DFT results

cubic BaSnO<sub>3</sub>
functional: LAK
unit cell volume: 71.91 Å³
number of formula units Z: 1

HfW2NbC4 [Pmm2]
functional: MACE-MPA-0 (machine-learned potential)
unit cell volume (Z = 1): 89.35 Å³

TlAg2SiTe4 [I-42m]
functional: r2SCAN
unit cell volume (16 atoms): 492.5 Å³
volume per atom: 30.78 Å³

Sc<sub>4</sub>SiS<sub>2</sub> [#63]
functional: r2SCAN
unit cell volume: 539.8 Å³
number of atoms in the cell: 28
volume per atom: 19.28 Å³

BaSrSI<sub>2</sub> [#1]
functional: HSE06+D3
unit cell volume: 608.4 Å³
number of atoms in the cell: 15

titanium niobium oxide (Ti<sub>3</sub>Nb<sub>2</sub>O<sub>10</sub>) [#136]
functional: r2SCAN+U
unit cell volume (30 atoms): 335.4 Å³
volume per atom: 11.18 Å³

Li<sub>2</sub>In<sub>2</sub>STe<sub>3</sub> [#5]
functional: PBEsol
unit cell volume: 472.5 Å³
number of formula units Z: 2

Heusler Pd2TiSn [Fm-3m]
functional: BLYP
unit cell volume (Z = 4): 285.0 Å³

BaMgAsH [P4/nmm]
functional: PET-OMat-S (machine-learned potential)
unit cell volume (Z = 2): 188.5 Å³

rock-salt CdO
functional: TPSS
unit cell volume: 106.7 Å³
number of formula units Z: 4

Ge<sub>3</sub>PbC<sub>4</sub> [#6]
functional: GFN1-xTB (tight binding)
unit cell volume: 121.1 Å³
number of formula units Z: 1
volume per atom: 15.13 Å³

tantalum niobium boride (TaNb<sub>3</sub>B<sub>4</sub>) [#221]
functional: PBEsol
unit cell volume: 95.54 Å³
number of formula units Z: 1